Calculated properties

learned potential, on a structure that it relaxed and DFT didn't run on GeIrLaSnZn (P4/nmm), (101)-oriented surface finished: adsorption energy of C by a learned potential, which relaxed the structure = 3.25 eV, adsorption energy of CH3 by a learned potential, which relaxed the structure = 0.63 eV, adsorption energy of C less that of CH3 by a learned potential, which relaxed the structure = 2.62 eV